Calculated properties

As2Te2Se in R-3m | r2SCAN+rVV10 | volume of the unit cell (hexagonal axes): 400.1 Å³ | number of formula units Z: 3
B2 ScPt | DFT-LDA | volume of the unit cell: 33.81 Å³ | number of formula units Z: 1
K2PdSe2 in Immm | HSEsol | volume of the conventional unit cell: 263.1 Å³ | number of atoms in the cell: 10
rubidium fluorosulfite in P21/m | r2SCAN meta-GGA | volume of the unit cell (Z = 2): 191.7 Å³
Ga3AlAsP2Sb in Pmm2 | DFT (PBEsol) | unit cell volume: 181.7 Å³ | number of atoms in the cell: 8 | volume per atom: 22.71 Å³
GaAl5Sb6 in P3m1 | DFT-LDA | volume of the conventional unit cell (12 atoms): 339.4 Å³
CsCu3CdF12 in R-3m | r2SCAN meta-GGA | volume of the unit cell (hexagonal axes): 1669 Å³ | number of atoms in the cell: 102
ZrVSe4 in Pc | DFT (PBEsol) | cell volume (Z = 2): 254.5 Å³ | volume per atom: 21.21 Å³
Sr4Nb3O10 in Pbca | r2SCAN meta-GGA | cell volume V (68 atoms): 933.6 Å³ | volume per atom: 13.73 Å³
Co2PtNiAl4 in P4/mmm | PET-OMat-S (machine-learned potential) | conventional cell volume: 100.0 Å³ | number of formula units Z: 1
Hf7ZrSi8 in C2 | PET-OMat-S (machine-learned potential) | unit cell volume: 550.7 Å³ | number of formula units Z: 2
HfAuCu in P4/nmm | optB86b-vdW | volume of the unit cell (Z = 2): 100.4 Å³